formula, symmetry, method, result
In5AlSb6, P3m1, PET-MAD-S 1.6 (machine-learned potential), cell volume V 408.1 Å³; number of formula units Z 1
S2 Se6 Ta1 W3, #156, GFN1-xTB (tight binding), cell volume V (12 atoms) 218.4 Å³
Ir1 Sn1 Te4, #12, LDA, cell volume V (Z = 2) 322.0 Å³
Ca1 O5 Te2, #15, PBEsol, cell volume V 521.0 Å³; number of atoms in the cell 32; volume per atom 16.28 Å³
tungsten sulfoselenide, #164, r2SCAN+rVV10, cell volume V (6 atoms) 117.8 Å³
SiSn2GeO8, Cmm2, LDA, cell volume V (24 atoms) 240.8 Å³
brownmillerite Sr2Fe2O5, #57, r2SCAN+U, cell volume V 979.2 Å³; number of formula units Z 8
tin monoxide, #64, rev-vdW-DF2, cell volume V (Z = 8) 287.8 Å³
B2 Mn1 O6 Pb2, #12, r2SCAN+U, cell volume V (Z = 2) 270.6 Å³; volume per atom 12.30 Å³
Ba1 Bi2 Ca1 Li2, #12, MS-PBEl, cell volume V 359.2 Å³; number of formula units Z 2
K3 Pt3 Sb2, #166, r2SCAN+rVV10, "cell volume V (hexagonal axes, Z = 3) 616.6 Å³"
Ca3 Cu1 Sr1, #63, r2SCAN, cell volume V (20 atoms) 744.8 Å³
Ba24Zr2TaMoO32, P4/mmm, r2SCAN, cell volume V (Z = 1) 1241 Å³
MgTe, F-43m, AM05, cell volume V (Z = 4) 270.9 Å³
Al1 C3 Mo1 Nb2, #160, PBEsol, "cell volume V (hexagonal axes, 21 atoms) 241.4 Å³"
B1 Co3 Fe1 Y1, #191, r2SCAN, cell volume V (Z = 2) 150.6 Å³
V3WSi2, Fmm2, HSE06, cell volume V (Z = 4) 319.6 Å³; volume per atom 13.32 Å³
Ni5 Pd1 Si3, #38, r2SCAN+rVV10, cell volume V (Z = 2) 203.2 Å³; volume per atom 11.29 Å³
Al2 As4 B1 Ga1, #38, PBEsol, cell volume V (16 atoms) 326.9 Å³
Ag1 Y4 Zn1, #123, r2SCAN, cell volume V (6 atoms) 162.0 Å³
B1 C1 Sc1, #194, r2SCAN, cell volume V 53.82 Å³; number of atoms in the cell 6
sodium orthoniobate, #12, HSE06, cell volume V 781.4 Å³; number of formula units Z 8
Ba2Zn2Sn, Cmmm, r2SCAN, cell volume V (Z = 2) 311.7 Å³; volume per atom 31.17 Å³
Ag4 Ni1 Te4, #2, r2SCAN+rVV10, cell volume V 1646 Å³; number of formula units Z 8; volume per atom 22.86 Å³